Within DFT (r2SCAN), orthorhombic ClF2V in Pnma is found to have a maximum local magnetic moment of 1.50 μB, a saturation magnetisation μ_0M_s of 0.00 T and a FM stabilisation energy against the most favourable competing order of -42.6 meV per magnetic atom.
In the lab, Fe2O3 (maghemite (γ)) shows a saturation magnetisation of 0.528 T. In the lab, Fe2O3 (α, R-3c) shows an ordered moment of 4.9 μB (for Fe). monoclinic Fe2O3 in Cm was studied in PBE+U, where its maximum local magnetic moment equals 3.80 μB, its saturation magnetisation μ_0M_s equals 0.00 T and its FM stabilisation energy against the most favourable competing order equals -277 meV per magnetic atom.
Within r2SCAN+rVV10, Ca2Mn4As3P in C2/m is found to have a maximum local magnetic moment of 4.00 μB, a saturation magnetisation μ_0M_s of 0.00 T and a FM stabilisation energy against the most favourable competing order of -359 meV per magnetic atom.
tetragonal Al4Co2Li in P4/mmm was studied in DFT (r2SCAN), where its maximum local magnetic moment equals 0.78 μB, its saturation magnetisation μ_0M_s equals 0.00 T, its unsigned degree of spin polarisation at E_F equals 0.0 % and its FM stabilisation energy against the most favourable competing order equals -20.3 meV per magnetic atom.